Crystal  Space group  Theory  Remark  Mixing enthalpy with respect to P-3m1 LiHf2N3 and P-3m1 LiZr2N3 [meV atom⁻¹]
Li2HfZr3N6  Cm  SCAN  doubtful: it includes the strain energy of another functional's geometry  1.804